Computed values

| Compound | Space group | Theory | Conventional cell volume [Å³] | Number of atoms in the cell | Volume per atom [Å³] |
|---|---|---|---|---|---|
| LiCuSc2S4 (lithium copper scandium sulfide) | No. 121 | GGA-PBEsol | 339.0 | 16 | 21.19 |